{"formula": "Hf₄Si₂GeZn", "sg": "P-6m2", "xc": "HISS", "cell volume V (8 atoms) [Å³]": 158.1, "volume per atom [Å³]": 19.76}
{"formula": "Tc₃V₂Ti", "sg": "P4/mmm", "xc": "r2SCAN", "cell volume V (6 atoms) [Å³]": 83.82}
{"formula": "SnHf₂O₆", "sg": "I4/mmm", "xc": "PBEsol", "cell volume V (18 atoms) [Å³]": 192.7}
{"formula": "CdCa₂AsSb", "sg": "Cmc2₁", "xc": "PBEsol", "cell volume V [Å³]": 540.5, "number of formula units Z": 4}
{"formula": "LaS₃", "sg": "Cmcm", "xc": "rev-vdW-DF2", "cell volume V [Å³]": 351.4, "number of formula units Z": 4}
{"formula": "Sr₂SbSnBi", "sg": "P2₁/m", "xc": "r2SCAN", "cell volume V (Z = 2) [Å³]": 376.1}
{"formula": "indium titanate (In₂TiO₅)", "sg": "Pnma", "xc": "r2SCAN+rVV10", "cell volume V [Å³]": 377.6, "number of atoms in the cell": 32}
{"formula": "iridium ditelluride (IrTe₂)", "sg": "Pnma", "xc": "r2SCAN", "cell volume V (Z = 4) [Å³]": 294.4, "volume per atom [Å³]": 24.53}
{"formula": "MgAs₂O₆", "sg": "C2/c", "xc": "PBEsol", "cell volume V [Å³]": 465.1, "number of atoms in the cell": 36}
{"formula": "InGa2AlAsSb3", "sg": "Cm", "xc": "HSE06", "cell volume V (16 atoms) [Å³]": 461.4, "volume per atom [Å³]": 28.84}
{"formula": "Ta₂LiNaTe₄", "sg": "C2/m", "xc": "r2SCAN", "cell volume V [Å³]": 383.3, "number of formula units Z": 2, "volume per atom [Å³]": 23.96}
{"formula": "NbTaC₂", "sg": "C2", "xc": "PBE", "cell volume V [Å³]": 293.6, "number of formula units Z": 6}